Simulation summary

ScZr$_{5}$Zn$_{4}$ in P4/mmm, #123 by r²SCAN => elastic constant (C11) 147 GPa, elastic constant (C12) 72.0 GPa, elastic constant (C13) 86.5 GPa, elastic constant (C33) 127 GPa, elastic constant (C44) 71.6 GPa, elastic constant (C66) 56.9 GPa
SrPd2Al5 in Immm by r²SCAN => elastic constant (C11) 138 GPa, elastic constant (C12) 58.1 GPa, elastic constant (C13) 43.3 GPa, elastic constant (C22) 154 GPa, elastic constant (C23) 61.2 GPa, elastic constant (C33) 139 GPa
Y$_{3}$PtAu$_{2}$In$_{3}$ in P$\bar{6}$2m, #189 by r²SCAN => elastic constant (C11) 164 GPa, elastic constant (C12) 62.8 GPa, elastic constant (C13) 80.7 GPa, elastic constant (C33) 123 GPa, elastic constant (C44) 62.5 GPa
Mn$_{6}$AlP$_{4}$ in P$\bar{6}$m2, #187 by r²SCAN => elastic constant (C11) 242 GPa, elastic constant (C12) 76.3 GPa, elastic constant (C13) 55.1 GPa, elastic constant (C33) 181 GPa, elastic constant (C44) 60.0 GPa
YPd2Ga5 in Immm by r²SCAN => elastic constant (C44) 26.6 GPa, elastic constant (C55) 29.7 GPa, elastic constant (C66) 34.0 GPa
V$_{4}$O$_{3}$F$_{9}$ in P1, #1 by r²SCAN+U => elastic constant (C24) -11.0 GPa, elastic constant (C25) 1.2 GPa, elastic constant (C26) 2.9 GPa, elastic constant (C34) 3.4 GPa, elastic constant (C35) 2.9 GPa, elastic constant (C36) 1.1 GPa
Y$_{6}$Si$_{2}$SeS$_{3}$ in C2/m, #12 by r²SCAN => elastic constant (C46) -10.0 GPa
Fe3Al2B2 in Cmmm by r²SCAN => elastic constant (C44) 131 GPa, elastic constant (C55) 160 GPa, elastic constant (C66) 143 GPa
Al$_{2}$O$_{3}$ in C2/m, #12 by r²SCAN => elastic constant (C11) 210 GPa, elastic constant (C12) 124 GPa, elastic constant (C13) 75.8 GPa, elastic constant (C22) 259 GPa, elastic constant (C23) 105 GPa, elastic constant (C33) 230 GPa
SrRh$_{4}$Sb$_{2}$ in P4$_{2}$/mnm, #136 by r²SCAN => elastic constant (C11) 174 GPa, elastic constant (C12) 117 GPa, elastic constant (C13) 113 GPa, elastic constant (C33) 241 GPa, elastic constant (C44) 65.7 GPa, elastic constant (C66) 85.4 GPa
Sr$_{2}$Co(SeO$_{3}$)$_{2}$Cl$_{2}$ in P2$_{1}$/c, #14 by r²SCAN+U => elastic constant (C11) 117 GPa, elastic constant (C12) 41.2 GPa, elastic constant (C13) 42.6 GPa, elastic constant (C22) 88.7 GPa, elastic constant (C23) 46.7 GPa, elastic constant (C33) 72.6 GPa
C11H12Cl2 in P-1 by r²SCAN+rVV10 => elastic constant (C45) 0.8 GPa, elastic constant (C46) -0.6 GPa, elastic constant (C56) -0.5 GPa